{"formula": "As2Au2Cs2KNa", "sg": "No. 6", "xc": "SevenNet-l3i5 (machine-learned potential)", "unit cell volume (8 atoms) [Å³]": 280.8}
{"formula": "Au2CuIn", "sg": "No. 123", "xc": "DFT-PBEsol", "conventional cell volume (Z = 1) [Å³]": 66.74}
{"formula": "CoTa8", "sg": "No. 139", "xc": "DFT-PBEsol", "volume of the conventional unit cell [Å³]": 302.0, "number of atoms in the cell": 18}
{"formula": "cubic GdNiSb", "xc": "DFT (r2SCAN)", "conventional cell volume (12 atoms) [Å³]": 259.0, "volume per atom [Å³]": 21.58}
{"formula": "PTi", "sg": "No. 109", "xc": "SOGGA11", "cell volume V [Å³]": 130.3, "number of formula units Z": 4}
{"formula": "CuFe2Cr3S8", "sg": "R3m", "xc": "DFT (r2SCAN)", "unit-cell volume (hexagonal axes, 42 atoms) [Å³]": 730.4}
{"formula": "tetragonal CdP2", "xc": "DFT (r2SCAN)", "volume of the conventional unit cell (Z = 8) [Å³]": 560.9}
{"formula": "Al4La3Pt4", "sg": "No. 71", "xc": "DFT (r2SCAN)", "cell volume (22 atoms) [Å³]": 451.4, "volume per atom [Å³]": 20.52}
{"formula": "Mo4Si", "sg": "Cmmm", "xc": "DFT (r2SCAN)", "volume of the conventional unit cell (150 atoms) [Å³]": 2242}
{"formula": "S4SnZr", "sg": "No. 10", "xc": "PBE+D3(BJ)", "unit cell volume (Z = 1) [Å³]": 133.7}
{"formula": "ordered Ge0.5Si0.5O2", "sg": "No. 173", "xc": "DFT-PBEsol", "volume of the conventional unit cell [Å³]": 198.6, "number of atoms in the cell": 12, "volume per atom [Å³]": 16.55}
{"formula": "MnN3Th2", "sg": "No. 71", "xc": "DFT (r2SCAN)", "conventional cell volume [Å³]": 173.2, "number of atoms in the cell": 12, "volume per atom [Å³]": 14.43}